{"formula": "tungsten trioxide (WO3)", "sg": "P6mm, hexagonal", "experimental value": "WO3 (P21/c): density 7.16 g/cm³ (crystalline, approximate)", "xc": "r2SCAN+U", "density [g/cm³]": 6.34, "energy above competing phases [meV/atom]": 18}
{"formula": "Y4Ti3SnO14", "sg": "R-3m, rhombohedral", "xc": "r2SCAN", "density [g/cm³]": 5.31, "energy above competing phases [meV/atom]": 10, "cohesive energy [eV/atom]": 6.79}
{"formula": "Mg7Hg8Si17As32", "sg": "I-4, tetragonal", "case": "no spin", "xc": "r2SCANh", "density [g/cm³]": 5.12}
{"formula": "titanium lanthanum niobium oxide glass (La/(Ti+La+Nb) = 0.32, Nb/(Ti+La+Nb) = 0.2)", "xc": "r2SCAN+rVV10", "remark": "a learned potential made the glass", "density [g/cm³]": 4.968, "Young's modulus [GPa]": 93.268, "mean coordination of the cations": 6.213, "mean bond length [Å]": 2.170, "formation energy [eV/atom]": -3.397}
{"formula": "amorphous Si49B21Al15Ti15 oxide", "xc": "r2SCAN+rVV10", "remark": "a learned potential made the glass", "density [g/cm³]": 2.464, "Young's modulus [GPa]": 67.7, "mean coordination of the cations": 3.92, "mean bond length [Å]": 1.644, "formation energy [eV/atom]": -2.94}
{"formula": "GdBiCr2O6", "sg": "Pmn21", "xc": "r2SCAN", "density [g/cm³]": 8.26, "energy above competing phases [meV/atom]": 15, "cohesive energy [eV/atom]": 5.52}
{"formula": "TiSn2O4", "sg": "Pbam", "case": "no spin", "xc": "r2SCAN+rVV10", "density [g/cm³]": 5.50, "cohesive energy [eV/atom]": 5.58}
{"formula": "Se-As glass (26 at.% As, balance Se)", "xc": "r2SCAN+rVV10", "remark": "a learned potential made the glass", "density [g/cm³]": 4.36}
{"formula": "Ca2HoTaO6", "sg": "P21/c", "xc": "HSE06", "density [g/cm³]": 6.67, "energy above competing phases [meV/atom]": 1}
{"formula": "LaMnSi", "sg": "P4/nmm, tetragonal", "xc": "PBEsol", "density [g/cm³]": 6.23, "energy above competing phases [meV/atom]": 45, "states at Fermi level [per eV per atom]": 0.76}
{"formula": "ScHf2N3", "sg": "P-3m1, trigonal", "xc": "r2SCAN+rVV10", "density [g/cm³]": 10.75, "energy above competing phases [meV/atom]": 11, "cohesive energy [eV/atom]": 7.45, "states at Fermi level [per eV per atom]": 0.24}
{"formula": "Ca3RuO5", "sg": "Pmma, orthorhombic", "xc": "r2SCAN", "density [g/cm³]": 4.38, "energy above competing phases [meV/atom]": 79, "cohesive energy [eV/atom]": 5.48}